r²SCAN run on RbBa2PtO4 [I4/mmm] finished: energy above the hull (EAH) = 41 meV per atom, cohesive energy of the solid = 4.68 eV/atom, density = 7.02 g/cm3, formation energy with SOC = -1.959 eV/atom
r2SCAN+rVV10 run on C4H14Na2O9S4 [Pc] finished: energy spacing of the two uppermost valence bands = 0.00 eV
r2SCAN+U run on PdMnAgO4 [No. 74] finished: splitting between the top valence band and the next same-spin band = 0.20 eV
r2SCAN+U+rVV10 run on SnCoNiO5 [No. 2] finished: formation enthalpy = -1.4 eV/atom
r2SCAN+rVV10 run on Ni(111) deposited on spinel-type MgAl2O4(001) (remark: this method failed a lab check: a work of adhesion's change between two substrates) finished: W_sep = 1.03 J/m², work of adhesion Wad (at most 2γ_metal) = 1.03 J/m², angle of contact = 126 °
r2SCAN+rVV10 shifted to the HSE06 gap run on C15H18ClNO [No. 2] finished: direct absorption onset at α = 1 μm⁻¹ = 4.89 eV, calculated excess of the optical onset over the energy gap = 0.02 eV, direct absorption onset at α = 10 μm⁻¹ = 4.95 eV, α_dir(589 nm) = 0.00 per μm, photovoltaic efficiency limit of a 0.5 μm film from direct optical transitions = 0.0 %
r²SCAN run on SnAg3Mg2 [No. 10] finished: ε1 at 633 nm = -18, imaginary part of the dielectric function at 633 nm = 28
r2SCAN and HSE06 run on Fe2Ba2OSe2F2 [No. 139] finished: wavenumber of the most intense infrared band = 337 cm⁻¹, integrated intensity of the strongest infrared absorption band = 1632 km/mol, total IR intensity = 3972 km/mol, highest LO frequency of the IR-active modes = 423 cm⁻¹